Computed values

Task: estimate the G0W0@r2SCAN result for hexagonal RbScO$_2$ (P6$_3$/mmc, no. 194) (gap: G0W0).
Answer: theoretical minimum direct G0W0 band gap without excitonic effects 6.45 eV